Calculated properties

Compound, Space group, Theory, Remark, Result
AgBGeO4, I-4, PBEsol, -, cell volume V (Z = 2) 165.8 Å³
Sr2RuNbO6, "P2_1/c, monoclinic", r2SCAN, -, unit-cell volume (Z = 2) 251.6 Å³
CaLaZr2O6, "R32, rhombohedral", SevenNet-l3i5 (machine-learned potential), -, "unit cell volume (hexagonal axes, Z = 3) 418.9 Å³"
HfCo2Ni2Ga3, P-4m2, MACE-MPA-0 (machine-learned potential), doubtful: it relaxed to a cell whose proportions differ from the given one's by over 8%, conventional cell volume (8 atoms) 104.3 Å³; volume per atom 13.04 Å³
Cs3CuF5, "P4/mbm, tetragonal", PET-OMat-S (machine-learned potential), -, conventional cell volume (Z = 2) 426.2 Å³
Ti, Fm-3m, rev-vdW-DF2, -, cell volume V (4 atoms) 67.57 Å³
ordered AlP0.5As0.5, "R-3m, rhombohedral", PET-OMat-S (machine-learned potential), -, "conventional cell volume (hexagonal axes, 24 atoms) 551.3 Å³"
ordered Si0.25Ge0.75, "I-42d, tetragonal", SevenNet-l3i5 (machine-learned potential), -, cell volume V (16 atoms) 365.4 Å³